Simulation summary

Zr₂P₂S in P-3m1 by PBE -> atomic volume 18.9 Å³ per atom
indium monophosphide, -0.75% uniaxial strain parallel to [001] by GFN1-xTB (tight binding) -> E(ε) − E(0) 0.219 meV atom⁻¹, uniaxial stress σ (positive in tension) -0.364 GPa
ordered OsGe₀.₂₅Si₀.₇₅ in R3 by r2SCAN+rVV10 -> mass density 13.93 g/cm^3, energy relative to competing phases 53 meV atom⁻¹, cohesive energy Ec 6.85 eV per atom
HgCd₂S₂Se in P3m1 by GLLB-SC -> hole effective mass (harmonic mean over directions) 0.278 m_e
Sn₄Ti₆Gd in R-3m by r2SCAN -> mass density 6.82 g/cm^3, energy relative to competing phases -39 meV atom⁻¹, cohesive energy Ec 4.60 eV per atom, Fermi-level density of states 0.57 per eV per atom
Fe₄O₁₁P₂ in C2 by PBE -> atomic volume 17.3 Å³ per atom
BiSnSe2Br in C2/m by HSE06 -> computed band gap 0.68 eV
Hf₂BTe MAX phase by r2SCAN+rVV10 -> magnetic moment per atom 0.00 μB/atom
CaLiF₃ in Pnma by r2SCAN -> G 44 GPa, Young's modulus 110 GPa
NaZr2Se3Br3 in P31m by HSE06 -> computed direct gap Eg^dir 3.09 eV
ScRbO₂ in P6₃/mmc, under biaxial strain of -1.5% in the (0001) plane by r2SCAN -> computed direct band gap 4.499 eV
lithium iodide in P6₃mc by PBEsol+SOC (remark: doubtful: it includes the strain energy of another functional's geometry) -> heat of formation -1.35 eV per atom; vs experiment: LiI (cubic, Fm-3m): formation enthalpy -270.3 kJ/mol (298 K)
CdHg2Te3 in C2, -1.5% uniaxial strain along [100] by PBE (remark: doubtful) -> average electronic part of the relative permittivity 11.49, direction-averaged n(0) 3.389
Ba₃K in Fm-3m by r2SCAN+D4 -> computed band gap 0.00 eV
h-BN in P63/mmc by r2SCAN+D4 -> mass density 2.31 g/cm^3, energy relative to competing phases -1248 meV atom⁻¹; vs experiment: density 2.25 g/cm³ (layered, graphite-like)
ordered AlSb₀.₇₅P₀.₂₅ in P-43m by PET-OMat-S (machine-learned potential) -> ΔH_mix relative to AlP (F-43m) and AlSb (F-43m) 43.55 meV atom⁻¹